First-principles data

According to HSE06, Ba2PdZrO6 in Fm-3m, no. 225 has a computed min. direct gap of 2.81 eV. According to HSE06, Li4TiGeO6 in C2/m, no. 12 has a computed min. direct gap of 4.93 eV.